Simulation summary

Within r2SCAN+U, BaLa2Cr2TiO9 (Cmmm, no. 65) (remark: has imaginary modes) is found to have a most imaginary phonon frequency of -152 cm^-1 and a maximum phonon wavenumber of 798 cm^-1.